Calculated properties

[DFT-r2SCAN] α-ThSi2-type LaGe2: cell volume V (Z = 4) = 289.2 Å³, volume per atom = 24.10 Å³
[r²SCAN+rVV10] InSbS3 (Pnma): cell volume V (20 atoms) = 473.4 Å³, volume per atom = 23.67 Å³
[DFT-PBEsol] SnC (P3m1): unit cell volume (Z = 5) = 159.3 Å³
[MS-PBEl] NbWGe2Si2 (P4mm): volume of the unit cell (6 atoms) = 88.41 Å³
[r²SCAN+rVV10] RbNi4As3 (P4/mmm): unit cell volume (8 atoms) = 141.8 Å³
[MACE-MPA-0 (machine-learned potential)] Ti2IrAg (P4/mmm): cell volume V = 63.23 Å³, number of atoms in the cell = 4
[PET-OMat-S (machine-learned potential)] Ge2Sc2Se2Te3 (Cm): cell volume = 493.0 Å³, number of formula units Z = 2
[DFT-HSE06] Ag4Zn2InGa (Cmmm): unit-cell volume (16 atoms) = 278.8 Å³
[WC] 19H-SiC (P3m1): volume of the unit cell = 395.1 Å³, number of formula units Z = 19
[DFT-r2SCAN] HfPbGe2O8 (Pmmm): cell volume V = 135.1 Å³, number of atoms in the cell = 12
[DFT-PBE] Ta6CoGe2 (I422): volume of the unit cell = 596.2 Å³, number of atoms in the cell = 36
[GFN1-xTB (tight binding)] 4H-Si (P63/mmc): unit cell volume = 176.0 Å³, number of atoms in the cell = 8
[DFT-PBE] PdSi2 (P63/mmc): volume of the conventional unit cell = 91.90 Å³, number of atoms in the cell = 6
[DFT-PBEsol] PtZn3 (Pmmn): unit cell volume = 110.6 Å³, number of atoms in the cell = 8
[DFT-r2SCAN] Sc17Ti4Ta4C21 (P-1): volume of the conventional unit cell (Z = 1) = 610.0 Å³
[r²SCAN+U] CaCu5O6 (P4_2/mmc): volume of the unit cell (Z = 4) = 524.6 Å³
[DFT-r2SCAN] BaSrSn (F-43m): unit-cell volume (Z = 4) = 558.0 Å³
[r²SCAN+U] Ra2VNF6 (Cmmm): volume of the unit cell = 1030 Å³, number of formula units Z = 4, volume per atom = 25.76 Å³
[r²SCAN+rVV10] LiSr2Mg2N3 (R-3m): unit cell volume (hexagonal axes) = 391.0 Å³, number of atoms in the cell = 24, volume per atom = 16.29 Å³
[r²SCAN-L] B5NAs4 (R3m): cell volume (hexagonal axes) = 369.9 Å³, number of formula units Z = 3
[PET-OMAD-S (machine-learned potential)] BSb (F-43m): cell volume = 142.5 Å³, number of formula units Z = 4
[r²SCAN+SOC] Zr3HfCN3 (P4mm): cell volume (8 atoms) = 97.51 Å³
[DFT-PBEsol] Ca2Hf3O8 (C2/m): unit cell volume (Z = 2) = 361.7 Å³
[DFT-r2SCAN] Au2(O2)F6 (P-1): volume of the unit cell (Z = 6) = 900.0 Å³
[DFT-r2SCAN] Sc2MgCo9 (R-3m): cell volume (hexagonal axes, Z = 3) = 477.7 Å³
[SevenNet-l3i5 (machine-learned potential)] MgY2Ni4Si3 (P-4m2): unit cell volume (10 atoms) = 155.5 Å³
[DFT-r2SCAN] Ca3GaSi3 (Imm2): unit-cell volume (14 atoms) = 320.3 Å³, volume per atom = 22.88 Å³
[LDA+U] K2NiO2 (I4/mmm): unit cell volume = 180.7 Å³, number of atoms in the cell = 10
[DFT-HSE06] Ta5Mo3N8 (Amm2): conventional cell volume (Z = 2) = 327.8 Å³
[SevenNet-0 (machine-learned potential)] LuAg2O4 (I4_1/a): cell volume V = 344.4 Å³, number of atoms in the cell = 28
[DFT-r2SCAN] La3BN4 (Cmc2_1): cell volume = 495.7 Å³, number of formula units Z = 4
[SevenNet-0 (machine-learned potential)] BaRuIn3 (Pm-3m): volume of the unit cell (5 atoms) = 144.8 Å³